## BaSb2F8 (C2/m)
r2SCAN+rVV10 results
mean Bader basin volume (Ba): 25.3 Å³
mean Bader basin volume (Sb): 16.8 Å³
mean Bader basin volume (F): 13.8 Å³

## Mg5In6Al (Immm)
r2SCAN meta-GGA results
mean Bader basin volume (Mg): 8.1 Å³
mean Bader basin volume (In): 34.3 Å³
mean Bader basin volume (Al): 23.4 Å³